DFT results

rhombohedral bismuth selenide, n-type carriers / HSE06 + spin-orbit coupling / peak τ-scaled power factor σS²/τ at 300 K under the constraint abs(S) ≥ 100 μV K⁻¹ 1.3 ×10¹⁰ W/(m K² s) / peak τ-scaled power factor σS²/τ at 600 K under the constraint abs(S) ≥ 100 μV K⁻¹ 5.5 ×10¹⁰ W/(m K² s)
Al16.5Zn15.2Si9.5O58.8 glass / r²SCAN with HSE06's shift (remark: a learned potential made the glass) / index of refraction at 633 nm 1.704
Tl2MoO6 (Aea2) / r²SCAN / mean atomic volume 13.4 Å³ per atom
YSeF (yttrium fluoroselenide) (P4/nmm, #129) / SevenNet-l3i5 (machine-learned potential) (remark: without LO-TO splitting) / highest Γ-point phonon frequency 274 cm^-1
β-gallium oxide, diffusion of interstitial B, 3+ charge state / RPA+ on HSE06's orbitals (remark: this method missed its lab check) / activation energy for migration along [0 1 0] 1.19 eV
VH2 (vanadium dihydride) (I4/mmm, #139) / r²SCAN / electric field gradient Vzz at V -0.63 ×10²¹ V/m² / asymmetry parameter η of the V EFG tensor 0.00 / V NQCC (absolute value) 0.791 MHz / V NQR frequency ν_NQR (highest line) 0.169 MHz / electric field gradient Vzz at H 0.04 ×10²¹ V/m² / asymmetry parameter η of the H EFG tensor 0.00
Sr3Co2CmO8 (Cm) / r²SCAN+U (remark: Two compounds that might be among its lowest competing phases, Co3Cm4O10 (structure by analogy, space group P2_1/c, with 68 atoms in its primitive cell) and SrCo2Cm2O7 (structure by analogy, space group P4_2/mnm, with 48 atoms in its primitive cell), went uncalculated, so the energy above the hull may be too low) / formation energy relative to the convex hull 19 meV per atom
film of monoclinic ScAl3N4(010) [wurtzite (11-20)] on rhombohedral ZnSnF6(01-12) / r²SCAN+rVV10 with HSE06 band edges / valence band offset ΔEv (positive if lower in ZnSnF6) 2.59 eV / conduction band offset ΔEc (positive if lower in ZnSnF6) 1.30 eV
CuCl2 (copper(II) chloride) (I-42d, #122) / HSE06 / HSE06-calculated average altermagnetic (AM) splitting of opposite-spin bands 0.017 eV
Ba2Sr3In6 (P-6m2) / r²SCAN / mean atomic volume 34.6 Å³ per atom
CsAg2Bi (Pmmn, #59) / PBEsol / polycrystalline transverse sound velocity 1.073 km s⁻¹ / Debye temperature (elastic) 111.5 K
P63/mmc Zr2InN(0001) on Pm-3m KTaO3(110), fit 2 / r²SCAN+rVV10 / smallest cross-interface atomic separation 2.14 Å / interface dipole Δ 0.602 eV
3R-tungsten disulfide (R3m, #160), P_S defect, 3a (0, 0, 0.42), allowed μi giving the lowest defect ΔHf / r²SCAN+rVV10 with HSE06 band edges / formation energy at the VBM for charge state 0 1.14 eV / formation energy at the VBM for charge state -1 1.23 eV
Sc5Co4Ga (P4/mmm) / r²SCAN / heat of formation -0.39 eV/atom
BaGe6N8 (Imm2, #44) / HSE06 / theoretical band gap 4.19 eV
K2Na4BiSb (P-6m2, #187) / r²SCAN+rVV10 / shortest Na–Sb distance 3.09 Å / shortest Na–Bi distance 3.13 Å / shortest K–Bi distance 3.36 Å / shortest K–Sb distance 3.36 Å